First-principles data

Task: estimate the DFT-r2SCAN result for YCu2Si2 (space group P4/nmm).
Answer: shear modulus 41.1 GPa and Young's modulus 111 GPa

Task: estimate the DFT-r2SCAN result for AgMgF3 (space group R-3c).
Answer: density 5.27 g/cm³, energy above competing phases -15 meV/atom and cohesive energy 4.22 eV/atom

Q: What does DFT-PBE give for TbHfF7 (space group P2_1/m)?
A: The energy of formation is -3.94 eV per atom.

Measurements on SrSi2 (SrSi2 type, P4332) find a bulk modulus of 50.3 GPa.
Task: estimate the DFT-r2SCAN result for SrSi2 (strontium disilicide) (space group P-3m1).
Answer: bulk modulus 60 GPa